We ran MEAM (force field) on CoMn (Pmmn) and found that its conventional cell volume (4 atoms) is 46.10 Å³.
We ran PBEsol on As<sub>4</sub>HgSn<sub>2</sub>Zn (I-4) and found that its conventional cell volume is 424.3 Å³, its number of formula units Z is 2 and its volume per atom is 26.52 Å³.
We ran MACE-MPA-0 (machine-learned potential) on C<sub>2</sub>CrMo<sub>3</sub>N<sub>2</sub> (P-3m1) and found that its conventional cell volume (8 atoms) is 77.29 Å³.
We ran r²SCAN+rVV10 on ordered MgSe<sub>0.6</sub>S<sub>0.4</sub> (Cmc2<sub>1</sub>) and found that its conventional cell volume (40 atoms) is 982.4 Å³.
We ran r²SCAN+rVV10 on S<sub>3</sub>Se<sub>2</sub>Y<sub>6</sub> (R-3m) and found that its conventional cell volume (hexagonal axes, 33 atoms) is 769.6 Å³ and its volume per atom is 23.32 Å³.
When Cu<sub>2</sub>GeO<sub>6</sub>Zr (P1) is calculated with r2SCAN, the conventional cell volume is 105.2 Å³, the number of formula units Z is 1 and the volume per atom is 10.52 Å³.
We ran PBEsol on AgAuGa<sub>2</sub> (Fm-3m) and found that its conventional cell volume (16 atoms) is 271.0 Å³ and its volume per atom is 16.94 Å³.
When C<sub>18</sub>H<sub>12</sub>IN<sub>3</sub>O<sub>3</sub> (P-1) is calculated with rVV10, the conventional cell volume (74 atoms) is 768.1 Å³.
When BiNbO<sub>8</sub>Sr<sub>4</sub> (C2/m) is calculated with SevenNet-l3i5 (machine-learned potential), the conventional cell volume (Z = 2) is 470.9 Å³.
When NaCl-type indium phosphide is calculated with HSE06, the conventional cell volume is 164.5 Å³ and the number of formula units Z is 4.
When SSb<sub>3</sub>Te<sub>2</sub> (P-3m1) is calculated with vdW-DF-cx, the conventional cell volume (Z = 2) is 351.2 Å³.
When ErISe (Pmmn) is calculated with r²SCAN+rVV10, the conventional cell volume (6 atoms) is 204.7 Å³.